Computed values

DFT (LDA) gives cubic CdY₃N (Pm-3m) an electronic density of states near the Fermi level (within about 0.2 eV) of 0.785 states/eV per atom. hybrid DFT (HSE06) gives Zr6CuP2 (P-62m) an electronic density of states near the Fermi level (within about 0.2 eV) of 0.671 states/eV per atom, a polycrystalline shear modulus in the Voigt-Reuss-Hill approximation of 78.37 GPa, a polycrystalline Young's modulus (Hill) of 197.2 GPa, an elastic modulus C11 of 239.9 GPa, an elastic modulus C12 of 88.15 GPa and an elastic modulus C13 of 91.16 GPa.